First-principles data

Task: estimate the PET-OMAD-S+D3(BJ) (machine-learned potential) result for 1T-hafnium diselenide (space group P-3m1).
Answer: volume of the conventional unit cell 67.57 Å³ and number of formula units Z 1

Task: estimate the DFT (PBEsol) result for Nb4CN3 (space group P4/mmm).
Answer: volume of the conventional unit cell 85.07 Å³ and number of atoms in the cell 8

Task: estimate the SevenNet-l3i5+D3(BJ) (machine-learned potential) result for NaLiAl2O4 (space group C2/m).
Answer: volume of the conventional unit cell 141.1 Å³ and number of atoms in the cell 16

Task: estimate the r2SCAN meta-GGA result for Ti5PdSb2 (space group P-4m2).
Answer: volume of the conventional unit cell (8 atoms) 138.2 Å³ and volume per atom 17.28 Å³

Q: What does MACE-MPA-0 (machine-learned potential) give for Mg4SnPbP4 (space group I-42m)?
A: The volume of the conventional unit cell (Z = 2) is 435.8 Å³.

Q: What does DFT (PBE) give for ScY2AlO6 (space group R3)?
A: The volume of the conventional unit cell (hexagonal axes, Z = 3) is 372.6 Å³.

Q: What does r2SCAN meta-GGA give for niningerite (magnesium sulfide)?
A: The volume of the conventional unit cell is 140.1 Å³, the number of atoms in the cell is 8 and the volume per atom is 17.51 Å³.

Q: What does HSE06 hybrid DFT give for SrCaTi2O6 (space group Pmn21)?
A: The volume of the conventional unit cell is 230.0 Å³ and the number of atoms in the cell is 20.

Task: estimate the r2SCAN+rVV10, at 300 K with vibrations result for zinc-blende CdTe (space group F-43m).
Answer: volume of the conventional unit cell (8 atoms) 278.5 Å³

Q: What does r2SCAN+U give for TiTaO4 (space group Pc)?
A: The volume of the conventional unit cell is 126.0 Å³ and the number of formula units Z is 2.

Q: What does r2SCAN meta-GGA give for Sc2NS (space group P63/mmc)?
A: The volume of the conventional unit cell (Z = 2) is 114.8 Å³.

Q: What does EAM (force field) give for Ni3Cu (space group Pmm2)?
A: The volume of the conventional unit cell (4 atoms) is 45.00 Å³.